Simulation summary

According to DFT-r2SCAN, Nb8Ag (space group I4/mmm) has a unit cell volume (Z = 2) of 323.8 Å³.

At the SevenNet-0 (machine-learned potential) level, Cd₃HgSeTe₃ (space group R3m) shows a unit cell volume (hexagonal axes) of 841.1 Å³, a number of formula units Z of 3 and a volume per atom of 35.05 Å³.

According to DFT-HSE06, MoFeO₃ (space group C2/m) has a cell volume V of 226.4 Å³ and a number of formula units Z of 4.

According to r²SCAN+rVV10, Zn₃Sb₂P₄ (space group P2₁/c) has a unit cell volume (72 atoms) of 1644 Å³ and a volume per atom of 22.83 Å³.

According to SevenNet-0+D3(BJ) (machine-learned potential), MgSrGe (space group Pnma) has a cell volume (12 atoms) of 301.4 Å³.

At the r²SCANh level, CdZn15O16 (space group Cm) shows a unit cell volume (64 atoms) of 766.7 Å³.

At the DFT-PBEsol level, Ti2Mg5 (space group R-3m) shows a cell volume V (hexagonal axes) of 427.2 Å³ and a number of atoms in the cell of 21.

At the DFT-r2SCAN level, Co3Sn7 (space group Im-3m) shows a conventional cell volume of 770.4 Å³ and a number of atoms in the cell of 40.

At the DFT-PBEsol level, ZrGeO₄ (space group Cm) shows a unit cell volume (24 atoms) of 308.6 Å³.

According to r²SCAN+rVV10, MoTaHf₂S₄Se₄ (space group C2/m) (remark: not the ground state) has a conventional cell volume of 539.9 Å³ and a number of formula units Z of 2.

At the DFT-r2SCAN level, SrCa2Bi2 (space group P-3m1) shows a unit cell volume of 191.2 Å³ and a number of formula units Z of 1.

According to PET-MAD-S 1.6 (machine-learned potential), Ta2Nb2CN (space group P3m1) has a cell volume V of 82.59 Å³, a number of formula units Z of 1 and a volume per atom of 13.77 Å³.

At the DFT-HSE06 level, Ga₃In₃Sc₂N₈ (space group P3m1) shows a conventional cell volume of 218.1 Å³ and a number of formula units Z of 1.

According to DFT-r2SCAN, La5Cu2 (space group C2/c) has a cell volume of 855.1 Å³ and a number of formula units Z of 4.

According to DFT-r2SCAN, BPH (space group R3m) has a cell volume (hexagonal axes, 18 atoms) of 201.4 Å³.

At the DFT-HSE06 level, PbBaTeO₆ (space group P312) shows a unit cell volume (9 atoms) of 149.0 Å³ and a volume per atom of 16.55 Å³.